RuP₂(101) [Pnnm]/CsCl(100) [Pm3̄m] stack by r2SCAN+rVV10 → work of interfacial separation 0.606 J m⁻², smallest cross-interface atomic separation 2.52 angstrom, interfacial dipole energy 0.400 eV